Calculated properties

Compound  Symmetry  Method  Remark  YScTe–InScTe mixing energy (P4/nmm endmembers as reference) [meV/atom]
YInSc2Te2  P4mm  TM  doubtful: the cell and its end members may not have kept one structure  51.99